1. Zn2GeO4 [I-42d]: DFT (PBEsol) unit-cell volume (28 atoms) 338.0 Å³, volume per atom 12.07 Å³
2. barium platinum mercury nitride Ba2PtHgN [P4/mmm, tetragonal]: HISS unit-cell volume 132.5 Å³, number of formula units Z 1, volume per atom 26.49 Å³
3. Bi2O2Se [R-3, rhombohedral]: r2SCAN+D4 unit-cell volume (hexagonal axes) 946.8 Å³, number of atoms in the cell 45, volume per atom 21.04 Å³
4. calcium nickel vanadium oxide Ca5Ni4V6O24 [I4122, tetragonal]: r2SCAN+U+rVV10 unit-cell volume (Z = 4) 1863 Å³
5. CaCu5 [F-43m]: PBE+D4 unit-cell volume (24 atoms) 343.1 Å³, volume per atom 14.30 Å³
6. Sc-Co-Pd compound Sc2CoPd [P4/mmm, tetragonal]: HISS unit-cell volume 69.13 Å³, number of atoms in the cell 4
7. Ir-Cu-Al compound Ir3CuAl4 [Im-3m, cubic]: DFT (r2SCAN) unit-cell volume (16 atoms) 213.4 Å³
8. lanthanum bismuth telluride La3BiTe3 [R3c, rhombohedral]: r2SCAN+rVV10 unit-cell volume (hexagonal axes, Z = 6) 1372 Å³
9. lanthanum iridium palladium silicide LaIrPdSi2 [I-4m2, tetragonal]: DFT (r2SCAN) unit-cell volume 179.1 Å³, number of atoms in the cell 10
10. scandium lithium hafnium selenide ScLiHfSe4 [Imma, orthorhombic]: hybrid DFT (HSE06) unit-cell volume 676.0 Å³, number of formula units Z 4
11. BaPtSn [P213]: PET-MAD-S 1.6 (machine-learned potential) unit-cell volume 366.2 Å³, number of formula units Z 4, volume per atom 30.52 Å³
12. BeF2 [P42/mnm]: r2SCAN0 unit-cell volume (Z = 16) 739.2 Å³
13. VNb2Te4Se2 [P3m1, trigonal]: r2SCAN+rVV10 unit-cell volume (9 atoms) 232.9 Å³, volume per atom 25.88 Å³
14. Sm-Co-Ga compound Sm2Co2Ga [Immm, orthorhombic]: DFT (r2SCAN) unit-cell volume 196.5 Å³, number of atoms in the cell 10
15. vanadium telluride VTe2 [P-3m1, trigonal]: r2SCAN+D3(BJ) unit-cell volume 76.93 Å³, number of atoms in the cell 3
16. Y3ZrTiSn3 [P-6c2]: DFT (r2SCAN) unit-cell volume (Z = 2) 404.8 Å³